DFT results

Ba6AuO2 (#15); r2SCAN+rVV10; unit cell volume (36 atoms) 1579 Å³
BeZnTe2 (I-42d); HSE06; unit cell volume (16 atoms) 406.9 Å³